Calculated properties

B₅N₂Sb₂As (Cm, monoclinic) / HISS / conventional cell volume (Z = 2) 228.2 Å³
Cs₂BaFeI₅F (Cm, monoclinic) / r2SCAN+U / unit cell volume 835.0 Å³ / number of formula units Z 2